When 1T-vanadium disulfide (space group #164) is calculated with HSE06, the largest local magnetic moment (spin contribution) is 1.162 μ_B.
When trigonal Pb2NiF6 (space group #147) (on the lattice of Sn2NiF6) is calculated with rVV10+SOC, the largest local magnetic moment (spin contribution) is 1.670 μ_B and the highest atom-resolved orbital moment m_L in absolute value is 0.147 μ_B.
When monoclinic RhSeSO8 (space group #8) (at 8 GPa) is calculated with vdW-DF-C09, the largest local magnetic moment (spin contribution) is 0.493 μ_B.
When MgVI4 (space group R-3m) is calculated with LDA, the largest local magnetic moment (spin contribution) is 2.967 μ_B.